ThIrSi (P63/mmc) / r2SCAN / cell volume V 125.0 Å³ / number of formula units Z 2 / volume per atom 20.84 Å³
HgCdSTe (R3m) / Stillinger-Weber (force field) / volume of the unit cell (hexagonal axes) 697.8 Å³ / number of formula units Z 6
Ge2 O9 Ta2 (R3̄c) / r2SCAN / cell volume (hexagonal axes, Z = 6) 834.6 Å³ / volume per atom 10.70 Å³
zirconium cobalt arsenide (ZrCo₂As₂) (P4/nmm) / PBEsol / volume of the unit cell 142.5 Å³ / number of formula units Z 2
Pb2 S3 Se1 Zn2 (P3m1) / ωB97X / cell volume 224.7 Å³ / number of formula units Z 1 / volume per atom 28.09 Å³
Ti2Se (C2/m) / r2SCAN / volume of the unit cell 439.7 Å³ / number of formula units Z 8
Cu1 S1 Se1 (P2₁3) / PBEsol / cell volume V 202.9 Å³ / number of formula units Z 4 / volume per atom 16.91 Å³
C2 Si1 Zr1 (Pmn2₁) / r2SCAN / unit cell volume 94.19 Å³ / number of atoms in the cell 8 / volume per atom 11.77 Å³